Crystal & Symmetry & System & Method & Mean density of states in a window of roughly ±0.2 eV centred on E_F [states/eV per atom] & Spin polarization near the Fermi level [%] & Largest single-site spin moment (m_max) [Bohr magnetons] \\
\hline
MnAl3(100) surface & P4_2/mnm & 6.2 Å film & r2SCAN+rVV10 & 0.444 & 15.71 & 4.051 \\
PdNi2Ga & P4/mmm & - & HSEsol & 0.237 & -3.30 & 0.740 \\